DFT results

With DFT-r2SCAN, we obtain for GaNi$_{3}$Y$_{2}$ (P6$_{3}$/mmc) an electric field gradient V$_{zz}$ at Y of 1.16 ×10²¹ V/m², an asymmetry parameter η of the Y EFG tensor of 0.00, an electric field gradient V$_{zz}$ at Ni of 1.33 ×10²¹ V/m², an asymmetry parameter η of the Ni EFG tensor of 0.78, a magnitude of the Ni quadrupole coupling constant of 5.23 MHz and a highest pure quadrupole resonance frequency of nickel of 2.87 MHz.

Calculations on Na2RaSnS4 (I-42m) with r²SCAN+rVV10 yield an electric field gradient V$_{zz}$ at Sn of 1.40 ×10²¹ V/m², an asymmetry parameter η of the Sn EFG tensor of 0.00, an electric field gradient V$_{zz}$ at S of 13.3 ×10²¹ V/m², an asymmetry parameter η of the S EFG tensor of 0.12, a magnitude of the S quadrupole coupling constant of 22.3 MHz and a highest pure quadrupole resonance frequency of sulfur of 11.2 MHz.

Calculations on Ag$_{2}$BrHgI$_{3}$ (Cm) with r²SCAN+rVV10 yield an electric field gradient V$_{zz}$ at Ag of -1.95 ×10²¹ V/m², an asymmetry parameter η of the Ag EFG tensor of 0.46, an electric field gradient V$_{zz}$ at Br of -14.4 ×10²¹ V/m², an asymmetry parameter η of the Br EFG tensor of 1, a magnitude of the Br quadrupole coupling constant of 107 MHz and a highest pure quadrupole resonance frequency of bromine of 61.9 MHz.

Calculations on C$_{15}$H$_{10}$N$_{2}$O (P-1) with r²SCAN+rVV10 yield an electric field gradient V$_{zz}$ at O of 16.6 ×10²¹ V/m², an asymmetry parameter η of the O EFG tensor of 0.58, a magnitude of the O quadrupole coupling constant of 10.3 MHz and a highest pure quadrupole resonance frequency of oxygen of 2.92 MHz.